First-principles data

ScInO3 (#194), at 300 K | DFT-r2SCAN | cubic forces at classical thermal displacements percent of harmonic: 16 | four phonon percent of heat carrying phonons scattering: 4 | tunnelling percent of conductivity: 3